crystal & space group & theory & result \\
\hline
C40 TaSi2 & P6422 & DFT (PBEsol) & unit cell volume (9 atoms) 128.7 Å³ \\
monoclinic Pb$_2$Ti$_4$O$_9$F$_2$ & C2/m & DFT (r2SCAN) & cell volume (34 atoms) 424.2 Å³; volume per atom 12.48 Å³ \\
NbB4 & P63/mmc & SevenNet-l3i5 (machine-learned potential) & unit cell volume 91.17 Å³; number of atoms in the cell 10 \\
monoclinic Rb$_3$LaF$_6$ & C2/m & DFT (r2SCAN) & unit cell volume 454.2 Å³; number of formula units Z 2 \\
orthorhombic CaAg$_2$SiSe$_4$ & I222 & r2SCAN+D3(BJ) & cell volume V (16 atoms) 379.4 Å³ \\
NiAs-type ScTe & P63/mmc & DFT (r2SCAN) & cell volume (Z = 2) 102.7 Å³; volume per atom 25.68 Å³ \\
BeZn3Te4 & P-4m2 & MACE-MPA-0+D3(BJ) (machine-learned potential) & volume of the conventional unit cell (8 atoms) 215.2 Å³ \\
TaMoO4 & P-1 & DFT (r2SCAN) & unit-cell volume (Z = 2) 137.9 Å³ \\
Ni5Cu & P-6m2 & DFT (r2SCAN) & unit-cell volume (6 atoms) 64.26 Å³ \\
rhombohedral InGa$_2$AlP$_4$ & R3m & GFN1-xTB (tight binding) & cell volume V (hexagonal axes) 550.3 Å³; number of formula units Z 3; volume per atom 22.93 Å³ \\
MgIn10Se8S8 & R-3m & r2SCAN+rVV10 & cell volume (hexagonal axes, Z = 3) 1988 Å³ \\
hexagonal Au$_2$AgBi & P-6m2 & PET-OMat-S (machine-learned potential) & cell volume V (4 atoms) 94.96 Å³; volume per atom 23.74 Å³ \\
tetragonal Zr$_2$Si$_2$SeS & P4mm & DFT (PBEsol) & unit-cell volume 104.0 Å³; number of formula units Z 1 \\
orthorhombic K$_2$NbVO$_6$ & Imm2 & DFT (r2SCAN) & conventional cell volume (Z = 2) 255.0 Å³; volume per atom 12.75 Å³ \\
orthorhombic CuScSnSe$_3$ & Cmcm & DFT (r2SCAN) & cell volume 526.8 Å³; number of atoms in the cell 24; volume per atom 21.95 Å³ \\
orthorhombic Y$_3$RhSe$_2$ & Immm & DFT (r2SCAN) & unit-cell volume (Z = 2) 290.8 Å³ \\
SbP3 & R3 & DFT (LDA) & unit cell volume (hexagonal axes) 257.0 Å³; number of formula units Z 3 \\
trigonal Co$_3$Be$_2$Si & P-3m1 & DFT (r2SCAN) & unit cell volume 54.42 Å³; number of atoms in the cell 6 \\
monoclinic AcCuC & C2/m & DFT (r2SCAN) & cell volume (12 atoms) 250.9 Å³ \\
tetragonal titanium orthosilicate & I-4 & rigid-ion Morse (force field) & cell volume 240.2 Å³; number of formula units Z 2 \\
orthorhombic Li$_2$ZnO$_2$ & Pbcn & DFT (r2SCAN) & unit cell volume (20 atoms) 189.2 Å³ \\
cubic MnGa$_4$ & Im-3m & MACE-MPA-0 (machine-learned potential) & volume of the unit cell 179.0 Å³; number of atoms in the cell 10 \\
orthorhombic La$_6$Ni$_2$Ge & Immm & DFT (r2SCAN) & conventional cell volume (Z = 4) 1031 Å³ \\
orthorhombic NbRuIrCo & Pmmm & HSE03+SOC & unit cell volume (Z = 1) 54.32 Å³; volume per atom 13.58 Å³ \\
BeZnGe2As4 & C2 & DFT (r2SCAN) & cell volume V 1016 Å³; number of atoms in the cell 48 \\
rhombohedral In$_2$AlN$_3$ & R3 & DFT (r2SCAN) & volume of the conventional unit cell (hexagonal axes, 36 atoms) 493.2 Å³ \\
orthorhombic LaPtSi$_3$ & Fmm2 & SOGGA & unit cell volume (20 atoms) 355.1 Å³ \\
beta-gallium mononitride & - & DFT (LDA) & volume of the unit cell 92.04 Å³; number of atoms in the cell 8 \\
monoclinic LiFeAs$_2$O$_7$ & C2 & PET-OMat-S (machine-learned potential) & volume of the unit cell 267.5 Å³; number of formula units Z 2 \\
cubic ErHf$_3$N$_4$ & Pm-3m & DFT (r2SCAN) & unit-cell volume (Z = 1) 96.48 Å³; volume per atom 12.06 Å³ \\
B2 CoFe & Pm-3m & DFT (PBEsol) & cell volume V (2 atoms) 21.93 Å³ \\
rhombohedral diarsenic triselenide & R-3m & rev-vdW-DF2 & unit cell volume (hexagonal axes) 347.4 Å³; number of atoms in the cell 15; volume per atom 23.16 Å³ \\